YOF (yttrium oxide fluoride) in Pnma, Y(i), at the allowed chemical potentials that minimize its formation energy by r2SCAN with HSE06 band edges -> defect formation energy with EF halfway between the VBM and CBM 1.78 eV
Ag2CdSnTe2Se2 in Fmm2, electrons in the conduction band by HSE06 with spin–orbit coupling -> max. power factor/τ (Seebeck magnitude ≥ 100 μV/K, T = 300 K) 1.0 ×10¹⁰ W/(m K² s), max. power factor/τ (Seebeck magnitude ≥ 100 μV/K, T = 600 K) 3.2 ×10¹⁰ W/(m K² s), max. power factor/τ (Seebeck magnitude ≥ 100 μV/K, T = 900 K) 13 ×10¹⁰ W/(m K² s)
Sc5Mg4Hf in P4/mmm by r²SCAN -> ⟨q_Bader⟩(Sc) 0.86 e, ⟨q_Bader⟩(Mg) -0.69 e, ⟨q_Bader⟩(Hf) -1.55 e
MgRu2O6 in P321 by r²SCAN -> average phonon wavenumber 402 cm-1, Debye temperature θD from the average phonon frequency 772 K, width of the widest forbidden frequency range between phonon bands 0 cm-1, zero-point energy (ZPE) 74.8 meV per atom, constant-volume specific heat capacity at 298 K 0.506 kJ/(kg K)
Th2Ni2Te in C2/m by r²SCAN -> bare plasma frequency ωpl 1.36 eV, √⟨v_F²⟩ 2.36 ×10⁵ m/s, bulk resistivity × electron mean free path 68.0 ×10⁻¹⁶ Ω m², smallest intraband plasma frequency 1.21 eV, largest principal plasma frequency 1.55 eV, ρ0λ along the best axis 58.6 ×10⁻¹⁶ Ω m²
PdUSe3 in Pnma by r²SCAN -> ⟨q_Bader⟩(Pd) 0.16 e, ⟨q_Bader⟩(U) 2.00 e, ⟨q_Bader⟩(Se) -0.72 e
walstromite (BaCa2Si3O9), Co(Ca), crystallographic site 2i, (x, y, z) = (0.27, 0.22, 0.49) by r2SCAN with HSE06 band edges -> zero-phonon line (ZPL) for electron capture at q = +1 4.81 eV, reorganization energy for electron capture by the q = +1 defect 1.17 eV, average phonon energy for electron capture in charge state +1 77 meV, lower bound on the Huang–Rhys factor S for electron capture in charge state +1 15.3, classical electron capture barrier ΔEb (initial charge +1) 2.82 eV, PL band maximum ħω_max for radiative capture of a CBM electron in charge state +1 3.64 eV
MgPb3S2SeTe in I4mm by r²SCAN (remark: doubtful: the cell and its end members may not have kept one structure) -> Pb4S2SeTe–Mg4S2SeTe mixing energy (P4mm endmembers as reference) 43.82 meV per atom
C14 Laves phase TmRu2 by r²SCAN -> single-crystal elastic constant C11 256 GPa, single-crystal elastic constant C12 179 GPa, single-crystal elastic constant C13 142 GPa, single-crystal elastic constant C33 248 GPa, single-crystal elastic constant C44 42.7 GPa
ZnSc4N2S in P-6m2 by r²SCAN -> interband ε2 averaged over 800–2500 nm 24
BaPd(SeO3)2 in C2/c, free holes by HSE06 with spin–orbit coupling -> maximum PF/τ at room temperature 4.7 ×10¹⁰ W/(m K² s), maximum PF/τ at 600 K 11 ×10¹⁰ W/(m K² s), maximum PF/τ at 900 K 15 ×10¹⁰ W/(m K² s)
C4H14Cl2N2O in C2/c by r2SCAN+rVV10 -> E_form -0.46 eV atom⁻¹